DFT results

CaFeSn (P4/nmm) was studied in LDA (remark: doubtful: it relaxed to a cell whose proportions differ from the given one's by over 8%), where its magnetic moment equals 0.00 μB per formula unit. BeCo23O24 (P1) was studied in HSE06 (remark: the magnetic order is undecided), where its magnetic moment equals 3.00 μB/formula unit. Mg2Co (P6222) was studied in RPBE (remark: another spin order may be lower), where its magnetic moment per formula unit equals 1.03 μB. RbCeCuTe4 (P4/nmm) was studied in r2SCAN+rVV10, where its total spin moment per formula unit equals 0.98 μB. lutetium carbodiimide (P6/mmm) was studied in r2SCAN+D3, where its total spin moment equals 0.00 μB/formula unit. Fe2AlO4 (Imma) was studied in PBEsol (remark: not the ground state; doubtful: the run may have ended in a false, metastable or unconverged electronic or spin state), where its magnetic moment equals 8.99 μB per formula unit. RbKCoO3 (P21/m) was studied in r2SCAN+U, where its net magnetic moment per formula unit equals 0.00 μB. InHf3N5 (P21/m) was studied in r2SCAN, where its magnetic moment equals 0.00 μB per formula unit.